Calculated properties

* VHSe (No. 11): r²SCAN+rVV10 energy above hull 199 meV/atom, cohesive energy 3.84 eV/atom, states at Fermi level 0.14 per eV per atom, unenhanced Sommerfeld coefficient 1.02 mJ/(mol K²), density 5.07 g/cm³
* NiCu3Al4 (Cmmm): PBEsol+DMFT electronic heat capacity coefficient γ 4.280 mJ/(mol K²)